Calculated properties

Br2 Pd1 (R-3m) was studied in r2SCAN+rVV10, where its volume of the conventional unit cell (hexagonal axes, Z = 3) equals 226.1 Å³ and its volume per atom equals 25.12 Å³.
Au1 In1 Zr1 (F-43m) was studied in PET-MAD-S 1.6 (machine-learned potential), where its unit cell volume (12 atoms) equals 270.1 Å³ and its volume per atom equals 22.51 Å³.
Co3 Pt1 Si4 (R3) was studied in r²SCAN, where its unit cell volume (hexagonal axes) equals 275.6 Å³, its number of formula units Z equals 3 and its volume per atom equals 11.48 Å³.
As1 Li7 O10 Si2 (Pmn21) was studied in r²SCAN, where its unit cell volume equals 403.6 Å³ and its number of formula units Z equals 2.